First-principles data

Y₃CuO₆ [P-1, triclinic] by r2SCAN+SOC (remark: The undoped crystal's own electrons and holes change the coefficient by 10 μV/K or more up to 10¹⁸ per cm³ at 900 K, and the second set's often at heavier doping and lower temperature too. Those values hang on the gap, and on giving electrons and holes the same relaxation time. r2SCAN usually makes a gap too narrow. HSE06 gives these bands a gap of 2.26 eV) => undoped Seebeck coefficient α at 600 K (scattering rate ∝ DOS) -113 μV K⁻¹, undoped Seebeck coefficient α at 900 K (scattering rate ∝ DOS) -78 μV K⁻¹
LaSnF7 [P21/c], electrons by r2SCAN+SOC => 300 K Seebeck coefficient when doped to 1e+18 carriers per cubic centimeter -483 μV K⁻¹, 300 K Seebeck coefficient when doped to 1e+19 carriers per cubic centimeter -288 μV K⁻¹, 300 K Seebeck coefficient when doped to 1e+20 carriers per cubic centimeter -118 μV K⁻¹
CsKB₂Br₈ [P-3, trigonal] by r2SCAN+rVV10 => energy separation between the two highest valence bands 0.00 eV
amorphous Sn₀.₄₃Ga₀.₃₄Zn₀.₂₃O₁.₆ by r2SCAN with HSE06's shift (remark: a learned potential made the glass) => refractive index n at λ = 633 nm 1.996